Calculated properties

Q: What does r²SCAN+U give for olivine-type lithium iron(II) arsenate?
A: The crystal density is 4.27 g/cc and the energy above the lowest-energy combination of other phases is 7 meV per atom.

Q: What does r²SCAN+rVV10 give for Zn<sub>3</sub>Sn<sub>3</sub>P<sub>4</sub> in P-1?
A: The crystal density is 4.79 g/cc, the energy above the lowest-energy combination of other phases is 28 meV per atom, the cohesive energy of the solid is 3.16 eV per atom and the Fermi-level density of states is 0.02 per eV per atom.